Simulation summary

Pt₄Ni (I4/m)
functional: DFT (PBEsol)
unit cell volume (10 atoms): 141.9 Å³

PBr₃ (phosphorus(III) bromide) (Pnma)
functional: r2SCAN+rVV10
unit cell volume (16 atoms): 505.3 Å³